| formula | symmetry | method | remark | result |
|---|---|---|---|---|
| monoclinic Ga3In2As3N2 | C2 | PET-MAD-S 1.6 (machine-learned potential) | - | volume of the unit cell (Z = 2) 386.6 Å³ |
| cubic LaN2 | Fm-3m | DFT (LDA) | - | unit cell volume 186.1 Å³; number of formula units Z 4 |
| Ba3Sr2CaPd3Ag3 | C2 | DFT-PBEsol | - | cell volume 697.4 Å³; number of formula units Z 2 |
| orthorhombic NbHf2Sc | Pmm2 | SevenNet-0 (machine-learned potential) | doubtful: it relaxed to a cell whose proportions differ from the given one's by over 8% | unit-cell volume (4 atoms) 86.57 Å³ |
| trigonal AlGa3In2As6 | P3m1 | DFT-r2SCAN | - | unit cell volume (12 atoms) 295.5 Å³ |
| monoclinic SrAs2O6 | C2/m | DFT-r2SCAN | - | unit cell volume (18 atoms) 230.7 Å³; volume per atom 12.82 Å³ |
| In | I4/mmm | PET-OMAD-S (machine-learned potential) | doubtful | volume of the conventional unit cell 51.19 Å³; number of atoms in the cell 2; volume per atom 25.59 Å³ |
| tetragonal Ag2Sc3In | P4/mmm | DFT-HSE06 | - | unit cell volume 125.9 Å³; number of atoms in the cell 6 |
| orthorhombic SnPb2Se3 | Pmmn | r2SCAN50 | - | unit-cell volume (Z = 2) 352.4 Å³ |
| trigonal Bi2PrZn3 | P-3m1 | DFT-PBEsol | - | unit cell volume 134.5 Å³; number of atoms in the cell 6 |
| NaInBiH | P63mc | DFT-PBEsol | - | cell volume 203.1 Å³; number of atoms in the cell 8; volume per atom 25.39 Å³ |
| hexagonal ZrCsBr3 | P-6m2 | r2SCAN+rVV10 | - | cell volume V (Z = 2) 324.3 Å³; volume per atom 32.43 Å³ |
| orthorhombic Mn4Li12SO11 | Amm2 | DFT-PBEsol | not the ground state | unit cell volume (56 atoms) 586.9 Å³ |
| Mn5HgSe3Te3 | P3m1 | DFT-PBEsol | - | unit cell volume 337.4 Å³; number of atoms in the cell 12; volume per atom 28.12 Å³ |
| Co5AlSi2 | R-3m | DFT-r2SCAN | - | unit cell volume (hexagonal axes) 257.3 Å³; number of atoms in the cell 24 |
| SrY2H8 | P4/mmm | SOGGA | - | conventional cell volume (11 atoms) 157.2 Å³ |
| Sc2RuAu | Fm-3m | DFT-r2SCAN | - | unit cell volume (Z = 4) 283.0 Å³ |
| triclinic MoIn31Se40S8 | P1 | r2SCAN+rVV10 | - | unit cell volume (Z = 1) 2002 Å³ |
| Fe3CoPdNi | Cm | DFT-PBEsol | - | conventional cell volume (12 atoms) 139.6 Å³ |
| SrPbH2O2ClBr | P3m1 | DFT (LDA) | - | volume of the conventional unit cell 145.0 Å³; number of formula units Z 1 |
| tetragonal AlEuLi2O4 | I-42m | DFT-r2SCAN | - | cell volume V (16 atoms) 167.5 Å³ |
| ZrSnSe4 | P-3m1 | r2SCAN+rVV10 | - | conventional cell volume 155.8 Å³; number of atoms in the cell 6; volume per atom 25.97 Å³ |
| trigonal BeAg8Pt19Ni8 | P-3m1 | DFT-r2SCAN | - | volume of the conventional unit cell (Z = 1) 528.8 Å³ |
| orthorhombic AgPdPtCo | Pmmm | PET-OMat-S (machine-learned potential) | - | volume of the conventional unit cell (4 atoms) 60.22 Å³ |